| formula | space group | case | theory | remark | result |
|---|---|---|---|---|---|
| phosphorene monolayer/Zn(10-10) | - | - | r²SCAN+rVV10 with HSE06 band edges | this method failed a lab check: a barrier's change between two contacts, against spectra | electron barrier 0.389 eV; hole barrier 1.13 eV |
| Co16 Si7 Ta6 | Fm-3m, No. 225 | - | r²SCAN+DMFT at 600 K with a fixed double counting | - | magnetic ions' share of the states at the poorer edge of the gap by DMFT, taken as 0 if there is no gap or a wide band sets it 0.00 % |
| Sr2CdSb2 | Cmc21 | temperature: 600, bands: hse06, carriers: holes, doping: 19 | strained cells' levels (r²SCAN, without spin-orbit coupling) | - | holes' deformation potential 1.7 eV |
| tetragonal SnO2(100) with a hexagonal Mo2GaC(0001) overlayer | - | - | r²SCAN+rVV10 with HSE06 band edges | this method failed a lab check: a barrier's change between two metals on one substrate | electron barrier -0.309 eV; hole barrier 3.16 eV |
| H8 K1 N3 | C222_1, No. 20 | (110) surface plane, outermost layer H, subsurface H and NH3, from the bulk band edges | HSE | - | surface ionization energy 4.68 eV |
| Bi2 Ga2 In3 | C2/m, No. 12 | - | r²SCAN+rVV10 | - | elastic constant (C44) 5.2 GPa; elastic constant (C55) 6.9 GPa; elastic constant (C66) 6.1 GPa; elastic constant (C15) 4.8 GPa; elastic constant (C25) 5.5 GPa; elastic constant (C35) 5.6 GPa |
| Ag1 Mg1 Sn2 Sr1 | I-4m2, No. 119 | -3% uniaxial strain along [001] | WC | - | density of states within about 0.2 eV of the Fermi level 0.233 states/eV per atom |
| P1 Sb1 Sr2 Zn1 | P2_1/m, No. 11 | C on the P site (C_P) | HSE | - | transition level above valence band (0/-1) 0.38 eV; transition level below conduction band (0/-1) 0.61 eV |
| Cs2 F7 Pa1 | C2/c, No. 15 | (10-1) surface plane, outermost layer F, subsurface Cs | r²SCAN | - | tensile surface stress averaged over directions 0.2 N/m |
| Al4 Ba2 Ga3 In1 | P-4m2, No. 115 | (100) surface plane, outermost layer BaGa2Al2, subsurface BaInGaAl2 | r²SCAN | - | work function 3.47 eV |
| Ga5 Pd2 Y4 | P2/m, No. 10 | - | r²SCAN | - | volume 21.2 Å³/atom |
| Ca1 N4 P2 | Cc, No. 9 | - | r²SCAN | signs depend on the cell's orientation | electrons' part of the Pockels coefficient (r51) 1.05 pm/V; electrons' part of the Pockels coefficient (r13) 1.05 pm/V; electrons' part of the Pockels coefficient (r33) -0.59 pm/V; electrons' part of the Pockels coefficient (r21) 0.71 pm/V; electrons' part of the Pockels coefficient (r62) 0.69 pm/V; electrons' part of the Pockels coefficient (r23) -0.36 pm/V |
| Nb2 Pd1 Pt9 | P4/mmm, No. 123 | - | r²SCAN | - | interband ε2 (0.5 eV) 50; interband ε2 (0.75 eV) 51; interband ε2 (1 eV) 57; interband ε2 (1.25 eV) 59; interband ε2 (1.5 eV) 50; interband ε2 (2 eV) 40 |
| Sr5Pd2Ge | I4/mcm | - | r²SCAN | - | magnetisation 0.017 T; spin polarisation at Fermi level 15 % |
| Ho1 P2 Ru2 | I4/mmm, No. 139 | - | r²SCAN | - | states at the Fermi level 0.36 per eV per atom |
| Co1 Ge1 Ti4 | P4/mcc, No. 124 | - | r²SCAN | - | mean interband ε2 from 800 to 2500 nm 40 |
| LaY2Mg | Immm | - | r²SCAN | - | elastic constant (C11) 60.4 GPa; elastic constant (C12) 28.1 GPa; elastic constant (C13) 23.7 GPa; elastic constant (C22) 76.4 GPa; elastic constant (C23) 9.8 GPa; elastic constant (C33) 65.9 GPa |
| P21/c La2SiO5(100) on R-3m MgCN2(11-20) | - | - | r²SCAN+rVV10 | - | work of separation 1.18 J/m²; shortest distance across 2.05 Å; interface dipole -1.44 eV |
| C12H22Br2 | C2/c, No. 15 | - | r²SCAN+rVV10 | - | electron mass (at 3° from [101]) 0.27 m_e; electron mass (at 22° from [10−1]) 6.0 m_e; electron mass (along b) 9.8 m_e |
| Zn2InPN4 | Pmn21 | - | r²SCAN | - | powder d 3.90 pm/V; largest d with pump and harmonic polarised alike 7.86 pm/V; Miller ratio 0.045 pm/V |
| Bi1 La1 O6 Ra2 | R-3, No. 148 | - | r²SCAN | - | mean Bader charge (Ra) 1.62 e; mean Bader charge (La) 2.10 e; mean Bader charge (Bi) 2.56 e; mean Bader charge (O) -1.32 e |
| La1 Sr5 | P4/mmm, No. 123 | - | HSE | doubtful: it includes the strain energy of another functional's geometry | formation energy 0.10 eV/atom |
| Al1 C1 Fe1 Ni2 | P4/mmm, No. 123 | - | r²SCAN | doubtful | volume 10.6 Å³/atom |
| a-Ge2As3Te5 | - | - | r²SCAN+rVV10 | a learned potential made the glass | density 5.28 g/cm³ |
| Cr1 Rb3 Sc3 Te8 | R-3m, No. 166 | - | r²SCAN+rVV10 | - | nearest neighbours (Cr–Te) 2.81 Å; nearest neighbours (Sc–Te) 2.92 Å; nearest neighbours (Rb–Te) 3.58 Å |
| Al1 C2 Hf4 N1 | P6_3/mmc, No. 194 | - | r²SCAN | - | electrons per atom (filled shells, Hf 5d) 2.7; band centre from the Fermi level (filled shells, Hf 5d) -3.36 eV; electrons per atom (filled shells, Al 3p) 2.2; band centre from the Fermi level (filled shells, Al 3p) -2.29 eV; electrons per atom (filled shells, C 2p) 3.3; band centre from the Fermi level (filled shells, C 2p) -3.54 eV |
| Bi1 K3 Sc2 Se6 | C2/m, No. 12 | - | r²SCAN+rVV10 | - | electron density of states mass 2.3 m_e; effective density of conduction states at 300 K 8.7e+19 per cm³; distance to the next conduction band 0.03 eV; hole mass 1.2 m_e; hole density of states mass 4.6 m_e; effective density of valence states at 300 K 2.5e+20 per cm³ |
| MgZnMnO4 | Imma | - | r²SCAN+U shifted to the HSE06 gap | - | refractive index at 589 nm (along a) 2.26; refractive index at 589 nm (along b) 2.15; refractive index at 589 nm (along c) 2.28 |
| GaAlN2 | R3m | +2% biaxial strain in the (10-10) plane | r²SCAN | - | strain normal to the (10-10) plane -1.176 % |
| Li2 Se4 Tl2 U1 | C2/m, No. 12 | - | r²SCAN+rVV10 | - | site moments (U) 2.00 μB |
| O6 Sb1 Sr2 Y1 | R-3, No. 148 | - | r²SCAN | - | gap slope with pressure 68.2 meV/GPa; calculated gap slope with log volume -9.85 eV; calculated least direct gap slope with log volume -10.7 eV; hydrostatic bulk modulus 144 GPa |
| Cd1 Hg1 O2 | R-3m, No. 166 | N on the O site (N_O) | r²SCAN with HSE06 band edges | - | zero phonon line (hole capture at charge -1) 1.65 eV; relaxation energy (hole capture at charge -1) 0.32 eV; mean phonon energy (hole capture at charge -1) 38 meV; emission peak if radiative (hole capture at charge -1) 1.33 eV |